We ran DFT-r2SCAN on La3Cu2In [P4/mmm] and found that its N(E_F) is 0.80 per eV per atom.
When Ba2S6TiU [C2/m, monoclinic] is calculated with r²SCAN+rVV10, the N(E_F) is 0.35 per eV per atom.
We ran DFT-r2SCAN on Sr3YB24 [Pmmm] and found that its N(E_F) is 0.047 per eV per atom.
We ran DFT-r2SCAN on Cs2O12OsPa3 [R-3m, rhombohedral] and found that its N(E_F) is 0.14 per eV per atom.
When La8Ag [I4/mmm] is calculated with DFT-r2SCAN, the N(E_F) is 1.37 per eV per atom.
We ran DFT-r2SCAN on Bi2Pd9Zr [P4/mmm, tetragonal] and found that its N(E_F) is 0.63 per eV per atom.
When La8Rh5Au [I-4] is calculated with DFT-r2SCAN, the N(E_F) is 0.25 per eV per atom.
When AlAu4Mg2Y [R-3m, rhombohedral] is calculated with DFT-r2SCAN, the N(E_F) is 0.33 per eV per atom.
We ran DFT-r2SCAN on HfRh [Immm, orthorhombic] and found that its N(E_F) is 0.43 per eV per atom.
When Fe3GaN [R-3m] is calculated with DFT-r2SCAN, the N(E_F) is 0.19 per eV per atom.
We ran DFT-r2SCAN on CrB-type CoTh and found that its N(E_F) is 0.65 per eV per atom.
We ran DFT-r2SCAN on Ga3Mg8Sn2 [Cmmm, orthorhombic] and found that its N(E_F) is 0.26 per eV per atom.